Computed values

We ran PBEsol on Ga4Ge2SeS (space group I-4) and found that its cell volume V is 368.6 Å³ and its number of formula units Z is 2.
When C15 HfZn2 (space group Fd-3m) is calculated with LDA, the unit cell volume is 357.9 Å³, the number of formula units Z is 8 and the volume per atom is 14.91 Å³.
We ran r²SCAN+D3(BJ) on TiRe2S4Se2 (space group P3m1) and found that its conventional cell volume is 180.0 Å³ and its number of formula units Z is 1.
When CoPdNi4 (space group P2/m) is calculated with PBEsol (remark: doubtful: it relaxed to a cell whose proportions differ from the given one's by over 8%), the cell volume V (Z = 1) is 67.10 Å³.
We ran PBE on B2 AgZn and found that its unit-cell volume (Z = 1) is 32.24 Å³.
We ran MACE-MPA-0 (machine-learned potential) on CoVO4 (space group Cmmm) and found that its volume of the unit cell (Z = 2) is 123.5 Å³.
We ran r²SCAN+rVV10 on Cu2CdO4 (space group I41/a) and found that its unit cell volume is 295.1 Å³, its number of formula units Z is 4 and its volume per atom is 10.54 Å³.
We ran r2SCAN on ordered CsIn0.5Ga0.5F3 (space group R3) and found that its conventional cell volume (hexagonal axes) is 618.3 Å³ and its number of atoms in the cell is 30.